According to HSE, Cr3Co in Pmmm has a unit cell volume of 43.63 Å³ and a number of formula units Z of 1.
According to PBE+U, Mg3FeRh8O16 in Cm has a unit cell volume of 644.0 Å³ and a number of formula units Z of 2.
At the r²SCAN level, Ca2MgN2 in Cc shows a unit cell volume (20 atoms) of 322.3 Å³ and a volume per atom of 16.11 Å³.
According to GGA-PBE, SrCa in Pm-3m has a unit cell volume (2 atoms) of 91.87 Å³ and a volume per atom of 45.94 Å³.
At the r²SCAN level, AgAl3Sb2Te2 in P-4m2 shows a unit cell volume (8 atoms) of 240.9 Å³ and a volume per atom of 30.11 Å³.
According to GGA-PBEsol, TaVS5 in I4mm has a unit cell volume of 432.8 Å³ and a number of formula units Z of 2.
According to GGA-PBEsol, TiSnGe4Si2O16 in Pmm2 has a unit cell volume (Z = 1) of 228.9 Å³.
At the GGA-PBE level, Cs2PbGeI6 in P4/mmm shows a unit cell volume of 482.9 Å³ and a number of atoms in the cell of 10.
At the MACE-MPA-0 (machine-learned potential) level, Cd4Se3S in P-43m shows a unit cell volume of 233.7 Å³, a number of formula units Z of 1 and a volume per atom of 29.21 Å³.
At the TM level, vacancy-ordered double perovskite cesium titanium bromide shows a unit cell volume (36 atoms) of 1187 Å³.
According to r²SCAN+D3(BJ), TaMo4S10 in Cm has a unit cell volume (Z = 2) of 540.0 Å³ and a volume per atom of 18.00 Å³.
According to r²SCAN+rVV10, SnI2F2 in Cmce has a unit cell volume (Z = 4) of 567.2 Å³ and a volume per atom of 28.36 Å³.
According to r²SCAN+D3(BJ), LiMgPt3Si in R3m has a unit cell volume (hexagonal axes, Z = 3) of 277.6 Å³ and a volume per atom of 15.42 Å³.
According to LDA, Sc5InN6 in C2/m has a unit cell volume (24 atoms) of 267.0 Å³.
At the PBEsol+U level, LaAg2Si2 in I4/mmm shows a unit cell volume of 190.8 Å³ and a number of formula units Z of 2.
According to r²SCAN, ScAg5Zn6 in Immm has a unit cell volume of 384.5 Å³ and a number of formula units Z of 2.
At the GGA-PBE level, BaCaTi2O6 in Fm-3m shows a unit cell volume of 497.1 Å³, a number of formula units Z of 4 and a volume per atom of 12.43 Å³.
At the rev-vdW-DF2 level, CuGeO2 in P4/nmm shows a unit cell volume (8 atoms) of 107.4 Å³ and a volume per atom of 13.42 Å³.
At the r²SCAN+U+rVV10 level, TiBr2Cl in Cmcm shows a unit cell volume of 445.8 Å³ and a number of formula units Z of 4.
According to HSE, YPt5Al2 in I4/mmm has a unit cell volume of 251.3 Å³ and a number of formula units Z of 2.
At the r²SCAN level, La2Be2SiO7 in P-421m shows a unit cell volume (24 atoms) of 283.2 Å³.
According to HSE, InGa2N2As in Cm has a unit cell volume of 190.7 Å³ and a number of formula units Z of 2.
At the r²SCAN+SOC level, BaNiGa2 in R-3m shows a unit cell volume (hexagonal axes, Z = 3) of 271.6 Å³ and a volume per atom of 22.63 Å³.
According to GGA-PBEsol, ReAlB4 in P6/mmm has a unit cell volume of 50.76 Å³ and a number of atoms in the cell of 6.
At the r²SCAN+rVV10 level, Cs2MnSe2 in P42/m shows a unit cell volume of 1800 Å³ and a number of formula units Z of 8.
According to rev-vdW-DF2, antiperovskite Ca3SnO in Pm-3m has a unit cell volume (Z = 1) of 112.5 Å³.
At the PET-OMat-S (machine-learned potential) level, Cs2PtIClBr2 in Pm shows a unit cell volume of 316.4 Å³, a number of formula units Z of 1 and a volume per atom of 45.20 Å³.
At the r²SCAN level, Sr2YPSe6 in Cmc21 shows a unit cell volume of 1195 Å³ and a number of atoms in the cell of 40.
According to GGA-PBEsol, In4SbAs3 in P3m1 has a unit cell volume of 238.4 Å³, a number of formula units Z of 1 and a volume per atom of 29.80 Å³.
At the LDA level, YLuTa2O8 in C2 shows a unit cell volume of 278.6 Å³, a number of formula units Z of 2 and a volume per atom of 11.61 Å³.
At the GGA-PBEsol level, ScNiP in F-43m shows a unit cell volume of 177.2 Å³ and a number of atoms in the cell of 12.
At the GGA-PBEsol level, Nb4VS8 in P63/mmc shows a unit cell volume of 450.1 Å³ and a number of formula units Z of 2.